| compound | symmetry | theory | result |
|---|---|---|---|
| SrC2O2N2 | R3c | r²SCAN | strontium phonon band centre 126 cm-1; carbon phonon band centre 986 cm-1; oxygen phonon band centre 496 cm-1; nitrogen phonon band centre 717 cm-1 |
| TlSmTe$_2$ | R-3m | r²SCAN+rVV10 | thallium phonon band centre 43 cm-1; samarium phonon band centre 96 cm-1; tellurium phonon band centre 93 cm-1 |